Calculated properties

Q: What does GW (G₀W₀@r2SCAN) give for Nd2Zr2O7 [Fd-3m] (remark: 4f levels left out)?
A: The computed bandgap energy is 5.6 eV.